## SrCaHf2O6 (Pmm2)
PBEsol results
conventional cell volume (10 atoms): 136.8 Å³

## Ba5Sb8S17 (C2/c)
r2SCAN+rVV10 results
conventional cell volume: 3310 Å³
number of atoms in the cell: 120

## Fe2O5Sr3 (Immm)
r2SCAN+U results
cell volume: 291.2 Å³
number of atoms in the cell: 20
volume per atom: 14.56 Å³

## CuMg3Sc4 (P4/mmm)
r²SCAN results
unit cell volume (8 atoms): 175.0 Å³